Simulation summary

Compound & Symmetry & Theory & Remark & Result \\
\hline
rhombohedral Ag$_4$Pt & R-3m & DFT (r2SCAN) & - & crystallographic density D$_x$ 12.49 g/cm³; decomposition energy (negative if stable) 7 meV atom⁻¹; cohesive energy of the solid 3.46 eV per atom; total DOS at the Fermi energy 0.31 per eV per atom \\
rhombohedral RuAuO$_2$ & R-3m & DFT (r2SCAN) & - & crystallographic density D$_x$ 11.03 g/cm³; decomposition energy (negative if stable) 288 meV atom⁻¹; cohesive energy of the solid 4.46 eV per atom; total DOS at the Fermi energy 0.43 per eV per atom \\
orthorhombic MgP$_2$ & Pna2$_1$ & r2SCAN+rVV10 & - & crystallographic density D$_x$ 2.08 g/cm³; decomposition energy (negative if stable) 78 meV atom⁻¹; cohesive energy of the solid 3.43 eV per atom \\
amorphous germanium-antimony-tellurium-selenium (25 at.% Ge, 9 at.% Sb, 40 at.% Te and 26 at.% Se) & - & r2SCAN+rVV10 & a learned potential made the glass & dens. 5.081 g/cm³; Young's modulus (Y) 19.203 GPa; mean coordination 2.633; avg. bond length 2.599 Å; formation energy per atom (E$_{form}$) -0.051 eV per atom \\
GaSiO3 & P-31m & DFT (r2SCAN) & - & crystallographic density D$_x$ 4.22 g/cm³; decomposition energy (negative if stable) 234 meV atom⁻¹; cohesive energy of the solid 5.49 eV per atom \\
tungsten-nickel-molybdenum glass (60 at.% W, 23 at.% Ni and 17 at.% Mo) & - & DFT (r2SCAN) & a learned potential made the glass & dens. 15.555 g/cm³; mean coordination 12.6; avg. bond length 2.787 Å; formation energy per atom (E$_{form}$) 0.309 eV per atom \\
amorphous Ni$_5$WB$_4$ & - & DFT (r2SCAN) & a learned potential made the glass & mass density ρ$_m$ 9.37 g/cm³ \\
amorphous Zn$_{20.8}$Ge$_{12.5}$In$_{8.3}$O$_{58.3}$ & - & r2SCAN+rVV10 & a learned potential made the glass & mass density ρ$_m$ 5.35 g/cm³ \\